First-principles data

| compound | symmetry | method | theoretical absorption onset relative to the band gap [eV] | energy at which direct absorption first reaches 10 per micrometre [eV] | direct-transition absorption coefficient α(589 nm) [per μm] | ideal solar cell efficiency for a 0.5 μm thick absorber with direct absorption only [%] |
|---|---|---|---|---|---|---|
| Fe3OF5 | Pmn21 | r2SCAN+U shifted to the HSE06 gap | 1.46 | 2.79 | 0.73 | 7.1 |
| RaPdO2 | #63 | r2SCAN shifted to the HSE06 gap | 0.35 | 3.88 | 0.00 | 8.9 |
| indium telluride chloride | #14 | r2SCAN+rVV10 shifted to the HSE06 gap | 0.11 | 3.07 | 0.00 | 9.5 |
| AgCu2TeO6 | #15 | r2SCAN shifted to the HSE06 gap | 0.04 | 1.88 | 32 | 26.5 |
| RbTl2WF6 | #12 | r2SCAN+U shifted to the HSE06 gap | 1.37 | 5.08 | 0.081 | 5.1 |
| PbMnO(BO3) | #62 | r2SCAN+U shifted to the HSE06 gap | 0.49 | 3.48 | 0.00 | 6.3 |
| Na4Au2BiP | #38 | r2SCAN shifted to the HSE06 gap | 0.27 | 1.20 | 23 | 21.2 |
| CsKPtP2 | #63 | r2SCAN+rVV10 shifted to the HSE06 gap | 0.57 | 2.25 | 2.6 | 19.8 |